Calculated properties

[r2SCAN with HSE06 band edges] B-tantalum pentoxide, hafnium at the tantalum position: unpaired electrons (charge +1) = 0.00, unpaired electrons (charge 0) = 1, unpaired electrons (charge -1) = 0.00
[r2SCAN with HSE06 band edges] Cd3ZnS4 (P-43m), Li on Zn's site: unpaired electrons (charge +1) = 0.00, unpaired electrons (charge 0) = 1, unpaired electrons (charge -1) = 0.00
[r2SCAN with HSE06 band edges] triclinic Zr2ON2 (#1), nitrogen-on-oxygen antisite defect, 1a site at (0.29, 0.3, 0.82) (remark: further charges may be stable): unpaired electrons (charge 0) = 1, unpaired electrons (charge -1) = 0.00
[r2SCAN with HSE06 band edges] β-NaFeO2-type zinc germanium nitride, nitrogen-on-zinc antisite defect: unpaired electrons (charge +3) = 0.00, unpaired electrons (charge +2) = 1, unpaired electrons (charge +1) = 0.00, unpaired electrons (charge 0) = 1, unpaired electrons (charge -1) = 0.00, unpaired electrons (charge -2) = 1
[r2SCAN+rVV10 with HSE06 band edges] Cs2Te2 (Pbam), Cs vacancy (remark: further charges may be stable): unpaired electrons (charge 0) = 1, unpaired electrons (charge -1) = 0.00
[r2SCAN with HSE06 band edges] monoclinic CuAuSe4 (#11), antimony at the selenium position, 4f position, fractional coordinates 0.1, 0.5, 0.31: unpaired electrons (charge 0) = 1, unpaired electrons (charge -1) = 0.00
[r2SCAN with HSE06 band edges] tetragonal CuHg2AlS4 (#82), manganese at the copper position (remark: further charges may be stable): unpaired electrons (charge +1) = 5
[r2SCAN+rVV10 with HSE06 band edges] monoclinic ICl3 (iodine trichloride) (#14), sulfur at the chlorine position, Wyckoff position 4e at (0.29, 0.08, 0.32): unpaired electrons (charge +1) = 0.00, unpaired electrons (charge 0) = 1, unpaired electrons (charge -1) = 0.00